CsKPtP₂ (Pmma, orthorhombic) by DFT-r2SCAN -> volume of the unit cell 312.8 Å³, number of formula units Z 2
BC2N (P2221) by DFT-PBEsol -> volume of the unit cell (8 atoms) 46.71 Å³
BaCrF₆ (R3̄m, rhombohedral) by DFT-r2SCAN -> volume of the unit cell (hexagonal axes, Z = 3) 332.7 Å³
GeSiO4 (P2/m) by SevenNet-l3i5 (machine-learned potential) -> volume of the unit cell 52.70 Å³, number of formula units Z 1
SnSiO₄ (F4̄3m, cubic) by DFT-PBEsol -> volume of the unit cell 537.7 Å³, number of atoms in the cell 24
MgVFe₄ (F4̄3m, cubic) by DFT-PBEsol (remark: doubtful) -> volume of the unit cell (Z = 4) 291.1 Å³
Mo5B2P (I4/mcm) by DFT-PBEsol -> volume of the unit cell (Z = 4) 389.5 Å³
LiAl₅S₈ (P4̄, tetragonal) by DFT-r2SCAN -> volume of the unit cell (Z = 1) 291.6 Å³, volume per atom 20.83 Å³
AlICl₄ (C2/c, monoclinic) by rev-vdW-DF2 -> volume of the unit cell 658.1 Å³, number of formula units Z 4
BiAlWO₆ (P3, trigonal) by DFT-r2SCAN -> volume of the unit cell (9 atoms) 112.7 Å³
Zr₂SeS (Imm2, orthorhombic) by DFT-r2SCAN -> volume of the unit cell 152.2 Å³, number of atoms in the cell 8
FeMn₂CoAl₂ (I4/mmm, tetragonal) by DFT-r2SCAN -> volume of the unit cell (24 atoms) 309.7 Å³